crystal & space group & method & result \\
\hline
Sc3PdO & #63 & r2SCAN & nearest neighbours (Sc–O) 2.22 Å; nearest neighbours (Sc–Pd) 2.74 Å \\
LaAl11 & #141 & r2SCAN & nearest neighbours (Al–Al) 2.69 Å; nearest neighbours (La–Al) 3.44 Å \\
Na3VO2(HIO6)·5H2O & #2 & r2SCAN+rVV10 & nearest neighbours (H–O) 0.97 Å; nearest neighbours (V–O) 1.62 Å; nearest neighbours (I–O) 1.81 Å; nearest neighbours (Na–O) 2.28 Å \\
Tm6Ni2Sn & #71 & r2SCAN & nearest neighbours (Ni–Ni) 2.51 Å; nearest neighbours (Tm–Ni) 2.65 Å; nearest neighbours (Tm–Sn) 3.02 Å \\
Cs3La2AcS6 & C2/m & r2SCAN+rVV10 & nearest neighbours (La–S) 2.92 Å; nearest neighbours (Ac–S) 3.00 Å; nearest neighbours (Cs–S) 3.50 Å \\
alpha-Na2CuP2O7 & - & r2SCAN+U & nearest neighbours (P–O) 1.49 Å; nearest neighbours (Cu–O) 1.95 Å; nearest neighbours (Na–O) 2.24 Å \\
Ba3Ti2S7 & #65 & r2SCAN+rVV10 & nearest neighbours (Ti–S) 2.34 Å; nearest neighbours (Ba–S) 3.18 Å \\
CaPt2AlSi & #129 & r2SCAN & nearest neighbours (Pt–Si) 2.41 Å; nearest neighbours (Pt–Al) 2.55 Å; nearest neighbours (Ca–Pt) 3.16 Å \\
ZrTa2N4 & #63 & r2SCAN & nearest neighbours (Ta–N) 2.05 Å; nearest neighbours (Zr–N) 2.22 Å \\
Ni15PdAl4 & #123 & r2SCAN & nearest neighbours (Ni–Al) 2.48 Å; nearest neighbours (Ni–Ni) 2.49 Å; nearest neighbours (Ni–Pd) 2.51 Å \\
Sm2(CN2)3 & #12 & r2SCAN & nearest neighbours (C–N) 1.21 Å; nearest neighbours (Sm–N) 2.40 Å \\
Sc2CrRe3 & #166 & r2SCAN & nearest neighbours (Re–Re) 2.60 Å; nearest neighbours (Cr–Re) 2.63 Å; nearest neighbours (Sc–Cr) 3.05 Å \\
KAsSeS & #9 & r2SCAN+rVV10 & nearest neighbours (As–S) 2.15 Å; nearest neighbours (As–Se) 2.47 Å; nearest neighbours (K–S) 3.11 Å \\
Zr2AuN & #63 & r2SCAN & nearest neighbours (Zr–N) 2.25 Å; nearest neighbours (Au–Au) 2.78 Å \\
Sr4Cu2O7 & #14 & r2SCAN & nearest neighbours (Cu–O) 1.79 Å; nearest neighbours (Sr–O) 2.47 Å \\
ordered Ba0.5Sr2.5As2 & #12 & r2SCAN+rVV10 & nearest neighbours (Sr–As) 3.05 Å; nearest neighbours (Ba–As) 3.29 Å \\
NbW3Mo8 & #65 & r2SCAN & nearest neighbours (Mo–Mo) 2.72 Å; nearest neighbours (W–Mo) 2.72 Å; nearest neighbours (Nb–Mo) 2.75 Å \\
MgZn2Sb2 & #164 & r2SCAN & nearest neighbours (Zn–Sb) 2.70 Å; nearest neighbours (Mg–Sb) 3.03 Å \\
C13H15N3O2 & #2 & r2SCAN+rVV10 & nearest neighbours (H–N) 1.01 Å; nearest neighbours (C–H) 1.08 Å; nearest neighbours (C–O) 1.23 Å; nearest neighbours (C–N) 1.33 Å; nearest neighbours (C–C) 1.38 Å \\
PdTl2 & I4/mcm & r2SCAN & nearest neighbours (Pd–Tl) 2.92 Å \\
RbAuS & Cmcm & r2SCAN+rVV10 & nearest neighbours (Au–S) 2.32 Å; nearest neighbours (Rb–S) 3.34 Å \\
Ba2TeBr2F & Ibam & r2SCAN+rVV10 & nearest neighbours (Ba–F) 2.68 Å; nearest neighbours (Te–Te) 3.08 Å; nearest neighbours (Ba–Br) 3.24 Å \\
Rb2HgCl2F2 & #139 & r2SCAN+rVV10 & nearest neighbours (Hg–F) 2.35 Å; nearest neighbours (Hg–Cl) 2.52 Å; nearest neighbours (Rb–F) 3.00 Å \\
Ca2Pt3CuGa4 & P-4m2 & r2SCAN & nearest neighbours (Cu–Ga) 2.48 Å; nearest neighbours (Pt–Ga) 2.48 Å; nearest neighbours (Ca–Pt) 3.22 Å \\
Ag2FeCrO4 & #164 & r2SCAN+U & nearest neighbours (Cr–O) 2.00 Å; nearest neighbours (Fe–O) 2.03 Å; nearest neighbours (Ag–O) 2.09 Å \\
terbium trialuminide & #166 & r2SCAN & nearest neighbours (Al–Al) 2.71 Å; nearest neighbours (Tb–Al) 2.97 Å \\
C11H11FO2 & P21 & r2SCAN+rVV10 & nearest neighbours (C–H) 1.08 Å; nearest neighbours (C–F) 1.36 Å; nearest neighbours (C–O) 1.37 Å; nearest neighbours (C–C) 1.38 Å \\
La4NiGe2 & #11 & r2SCAN & nearest neighbours (Ni–Ge) 2.35 Å; nearest neighbours (La–Ni) 2.54 Å; nearest neighbours (La–Ge) 3.11 Å \\
Ag4SnSe4 & #63 & r2SCAN+rVV10 & nearest neighbours (Sn–Se) 2.55 Å; nearest neighbours (Ag–Se) 2.62 Å \\
BaRh(SO4)2 & #2 & r2SCAN & nearest neighbours (S–O) 1.46 Å; nearest neighbours (Rh–O) 2.05 Å; nearest neighbours (Ba–O) 2.69 Å \\
Ca2PdInO6 & #14 & r2SCAN & nearest neighbours (Pd–O) 1.99 Å; nearest neighbours (In–O) 2.13 Å; nearest neighbours (Ca–O) 2.30 Å \\
La5Ag3 & #123 & r2SCAN & nearest neighbours (La–Ag) 3.27 Å \\